Within r2SCAN+rVV10, tetragonal SrHfS4 (P4_2/mmc) is found to have a conventional cell volume (12 atoms) of 255.5 Å³.
Within r2SCAN+rVV10, hexagonal Mg4W3Mo2N10H2 (P6_3/mmc) is found to have a cell volume (Z = 2) of 387.7 Å³.
Within PBEsol, Y8Ag2Ga (C2/m) is found to have a cell volume V (Z = 2) of 585.6 Å³.
Within r²SCAN, Hf3CrAl3Ge2 (P-62m) is found to have a unit-cell volume of 152.4 Å³ and a number of formula units Z of 1.
Within PET-MAD-S 1.6 (machine-learned potential), cubic Sr4PoS3 (Pm-3m) is found to have a volume of the unit cell of 245.4 Å³, a number of atoms in the cell of 8 and a volume per atom of 30.68 Å³.
Within SevenNet-l3i5 (machine-learned potential), SnSiO4 (F-43m) is found to have a cell volume (24 atoms) of 546.3 Å³.
Within PBEsol, tetragonal Y2SiGeO7 (P4_3) is found to have a unit cell volume (44 atoms) of 551.0 Å³ and a volume per atom of 12.52 Å³.
orthorhombic Li2HgSiS2Se2 (Fmm2) was studied in r²SCAN, where its unit cell volume (Z = 4) equals 713.4 Å³.
orthorhombic Hf3MoZr2C2N4 (Amm2) was studied in PBEsol, where its unit-cell volume equals 278.1 Å³ and its number of atoms in the cell equals 24.
Within r²SCAN, cubic ScRu2Ga (Fm-3m) is found to have a unit-cell volume of 236.6 Å³ and a number of atoms in the cell of 16.
WIr3O8 (P2/m) was studied in LDA, where its unit cell volume (Z = 1) equals 125.8 Å³.
tetragonal Fe7Pt (I4/mmm) was studied in r²SCAN, where its unit-cell volume equals 197.0 Å³ and its number of formula units Z equals 2.
C14 TaCo2 was studied in PBEsol, where its cell volume V equals 146.1 Å³ and its number of formula units Z equals 4.
Within PBEsol, Na3AgAu2F6 (C2/m) is found to have a unit cell volume of 357.9 Å³ and a number of formula units Z of 2.
Within HSE06, tetragonal VPd2Pt (P4/mmm) is found to have a cell volume V (4 atoms) of 58.78 Å³.
γ-titanium aluminide was studied in HSE06+D3, where its unit cell volume equals 30.72 Å³ and its number of formula units Z equals 1.
tetragonal BaAg2O2 (I4_1/amd) was studied in r²SCAN, where its unit cell volume equals 370.8 Å³, its number of formula units Z equals 4 and its volume per atom equals 18.54 Å³.
Within PET-OMat-S (machine-learned potential), tetragonal BaCdSbF (P4/nmm) is found to have a cell volume (Z = 2) of 214.2 Å³ and a volume per atom of 26.78 Å³.
orthorhombic Mg2Cd3O5 (Imm2) was studied in r²SCAN, where its unit-cell volume equals 286.8 Å³ and its number of atoms in the cell equals 20.
orthorhombic TaW7 (Immm) was studied in r²SCAN, where its volume of the conventional unit cell (16 atoms) equals 257.9 Å³.
monoclinic HfZr5N8 (P2_1/m) was studied in r²SCAN, where its volume of the unit cell equals 346.1 Å³ and its number of formula units Z equals 2.
Within PET-OMat-S (machine-learned potential), monoclinic BaCaFeN2 (C2/m) (remark: not the ground state) is found to have a cell volume of 394.9 Å³ and a number of formula units Z of 4.
monoclinic Ba3In2Sb4 (C2/m) was studied in RPBE, where its cell volume V equals 705.8 Å³ and its number of atoms in the cell equals 18.
Hf2CS MAX phase was studied in r²SCAN, where its unit cell volume equals 118.7 Å³ and its number of formula units Z equals 2.
Within r2SCAN+rVV10, tetragonal BiMgSbO6 (P-42_1m) is found to have a conventional cell volume of 212.9 Å³ and a number of formula units Z of 2.
orthorhombic Al3N2P (Cmc2_1) was studied in HSE06, where its cell volume (Z = 4) equals 310.4 Å³.
Mg3Zn5Te8 (Pm) was studied in MACE-MPA-0 (machine-learned potential), where its unit cell volume equals 506.8 Å³ and its number of formula units Z equals 1.
hexagonal Fe3Ge2 (P-6m2) was studied in PBEsol, where its unit-cell volume equals 64.93 Å³, its number of formula units Z equals 1 and its volume per atom equals 12.99 Å³.
Ga3AlN4 (P3m1) was studied in GFN1-xTB (tight binding), where its unit cell volume equals 205.0 Å³, its number of formula units Z equals 2 and its volume per atom equals 12.81 Å³.
monoclinic HfSTe (P2/m) was studied in r2SCAN+rVV10, where its cell volume (6 atoms) equals 160.3 Å³ and its volume per atom equals 26.71 Å³.
Within r²SCAN, Mo4Ga3Al17 (R32) is found to have a cell volume V (hexagonal axes) of 1094 Å³ and a number of formula units Z of 3.
Within PBEsol, orthorhombic MoTi3NiSi7 (Pmm2) is found to have a volume of the conventional unit cell of 177.4 Å³ and a number of atoms in the cell of 12.